DFT results

Q: What does vdW-DF-cx give for the (001) facet of sodium copper zirconium sulfide (Na2Cu2ZrS4) (C2/m) (13.0 Å film)?
A: The surface ionization energy is 2.84 eV.

Q: What does PBEsol give for intermetallic RuCo2NiAl2 (P3m1) (at 7.5 GPa)?
A: The density of states within about 0.2 eV of the Fermi level is 0.834 states/eV per atom, the spin polarisation near the Fermi level is 11.48 % and the largest spin moment on one atom is 0.639 μB.

In the lab, Mn5Si3 (P63/mcm) shows a = 6.91, c = 4.814 Å (Mn5Si3 type).
Task: estimate the PBE+D3 result for hexagonal Mn5Si3 (P63/mcm).
Answer: lattice constant a 6.705 Å and lattice constant c 4.589 Å

Q: What does r²SCAN+rVV10 give for SrTiO3 (110) on a Ge (110) substrate, lattice match 2?
A: The work of separation is 1.29 J/m², the shortest distance across is 1.90 Å and the interface dipole is -1.16 eV.

Task: estimate the HSE06 result for calcium copper fluoride (CaCuF4) (I41/a).
Answer: sizes of the largest moments within atomic spheres (Cu) 0.82 μB

Q: What does PET-OMat-S (machine-learned potential) give for AsCa2H (P4/nmm) (remark: without LO-TO splitting)?
A: The highest zone-center phonon frequency is 1061 cm-1.

Q: What does PBEsol give for sulfur substituting for phosphorus (S_P) (next to 3 Al and 1 In) in Al3As3InP (P3m1) (1 in 6)?
A: The substitution energy is 0.34 eV.

Q: What does r2SCAN give for intermetallic CaAu4Ga2Al (R-3m)?
A: The width of hyperbolic range is 0.00 eV and the mean interband ε2 from 800 to 2500 nm is 50.